ZrNbTe (zirconium niobium telluride) (space group P4/nmm) / r2SCAN+D4 / calculated band gap 0.00 eV
Ca2Cu3ZnAl4 intermetallic (space group P-4m2) / r²SCAN / nearest neighbours (Cu–Al) 2.45 Å / nearest neighbours (Zn–Al) 2.51 Å / nearest neighbours (Ca–Al) 3.19 Å
ScZrTaO6 (scandium zirconium tantalum oxide) (space group P42nm), -2.4% (001) biaxial strain / r²SCAN / mean in-plane stress, positive in tension -9.273 GPa
La2Rh2PdSi3 (space group Amm2) / PBEsol / density of states within about 0.2 eV of the Fermi level 0.473 states/eV per atom
film of Mg4Ta2O9(0001) on hexagonal CdSe(0001)A / r2SCAN+rVV10 / work of separation 0.87 J/m² / shortest distance across 2.37 Å / interface dipole -1.53 eV
ErYCBr2 (space group P3m1) / r2SCAN+rVV10 / electron density of states mass 1.6 m_e / effective density of conduction states at 300 K 5e+19 per cm³ / distance to the next conduction band 3.34 eV / hole mass 2.0 m_e / hole density of states mass 4.9 m_e / effective density of valence states at 300 K 2.7e+20 per cm³
C14 YMg2 (space group P63/mmc), (0001) surface, ending in half a plane of Y over Mg / r²SCAN / work function 3.44 eV
Th2AlH4 (thorium aluminum hydride) (space group I4/mcm), (101)-oriented surface, terminated by H over Th / r²SCAN / outer atoms move out from slab middle (H) 0.11 Å
Pd2CuAgAu4 intermetallic (space group P4/mmm) / r²SCAN / elastic constant (C11) 182 GPa / elastic constant (C12) 125 GPa / elastic constant (C13) 147 GPa / elastic constant (C33) 178 GPa / elastic constant (C44) 60.0 GPa / elastic constant (C66) 26.7 GPa
RbCuTe2 (space group P21/c) / r2SCAN+rVV10 / energy of formation -0.49 eV per atom
Fr4Na4Te3Se (space group I4mm) / r²SCAN / lowest optical phonon at the zone centre (negative if imaginary) 28.73 cm⁻¹
Pt(111) in contact with LaGaO3(120) (orthorhombic perovskite structure) / r2SCAN+rVV10 with HSE06 band edges / electron barrier 2.91 eV